Computed values

Q: What does r2SCAN give for FeTi2O5 (Cmcm)?
A: The net moment is 0.00 μB/formula unit.

Q: What does r2SCAN give for Rb2LaNb2O7Cl (P4/mmm)?
A: The total magnetic moment is 0.00 μB per formula unit.

Q: What does PBE give for CsB2F7 (P21212, #18)?
A: The magnetic moment is 0.00 μB/formula unit.

Q: What does HSE06+D3 give for CaHg2Cd2O4(OH)Cl (C2/m, #12)?
A: The total spin moment is 0.00 μB/formula unit.

Task: estimate the PBEsol result for Ca5Si2N6 (C2/m).
Answer: total spin moment 0.00 μB/formula unit

Q: What does HSE06 give for Ag3F2 (I4/mmm)?
A: The net magnetic moment is 0.00 μB/formula unit.

Q: What does r2SCAN give for Na4Ca4Al7F33 (I4/mmm, #139)?
A: The net magnetic moment is 0.00 μB per formula unit.

Q: What does r2SCAN give for BaCu4O4 (P4/nbm) (remark: the magnetic order is undecided)?
A: The net magnetic moment is 2.00 μB/formula unit.

Task: estimate the r2SCAN result for columbite-type ZrTi2O6.
Answer: net magnetic moment 0.00 μB per formula unit

Task: estimate the r²SCAN+U result for KNi4O8 (P2/m).
Answer: total spin moment per formula unit 1.00 μB

Task: estimate the PBE result for CoZn2Te3 (Imm2, #44) (remark: another spin order may be lower).
Answer: magnetic moment 2.58 μB per formula unit

Q: What does r²SCAN+rVV10 give for Ag8Cd3MnSn4Te12SeS3 (Pm, #6)?
A: The total magnetic moment is 0.00 μB per formula unit.